rev-vdW-DF2 gives InSbSn [P3m1] a volume of the unit cell of 89.65 Å³ and a number of atoms in the cell of 3.
GFN1-xTB (tight binding) predicts that B<sub>7</sub>N<sub>8</sub>Sc [Cm] has a volume of the unit cell of 290.2 Å³ and a number of formula units Z of 2.
MACE-MPA-0 (machine-learned potential) predicts that BiLiO<sub>3</sub> [R-3c] has a unit cell volume (hexagonal axes, Z = 6) of 374.8 Å³.
DFT (r2SCAN) gives B<sub>2</sub>MgO<sub>4</sub> [I-4] a conventional cell volume (14 atoms) of 115.6 Å³.